crystal; space group; case; theory; Sommerfeld coefficient [mJ/(mol K²)]
Ge2Nb2Ta; P4/mbm; -; PBEsol+DMFT; 7.275
CoNi2; I4/mmm; ε_biax = +1% in the (001) plane, all other strains zero; PBEsol+DMFT; 77.91
infinite-layer CuO2Sr; P4/mmm; -1.2% isotropic strain within the (100) plane; PBEsol+DMFT; 2.732
Ti2Pt6B; Fm-3m; -; PBEsol+DMFT; 55.044